Calculated properties

We ran r²SCAN on calcium metagermanate perovskite (Pnma) and found that its net moment is 0.00 μB/formula unit.